{"compound": "Cd₂Zn₄S₃Te₂Se", "space_group": "Cm, no. 8", "method": "MACE-MPA-0 (machine-learned potential)", "unit cell volume (Z = 2) [Å³]": 619.1}
{"compound": "ordered Hg₀.₄Zn₀.₆S₀.₆Te₀.₄", "space_group": "Cm, no. 8", "method": "Stillinger-Weber (force field)", "volume of the unit cell (20 atoms) [Å³]": 498.7, "volume per atom [Å³]": 24.93}